Simulation summary

formula & space group & functional & result & experimental value \\
\hline
orthorhombic PdS2 & Pbca & rev-vdW-DF2 & ΔH_f -0.39 eV/atom & formation enthalpy = -19.4 kcal/mol (298 K) \\
Y2AlAg & Fm-3m & PET-OMAD-S (machine-learned potential) & cell volume per atom 23.1 Å^3/atom & - \\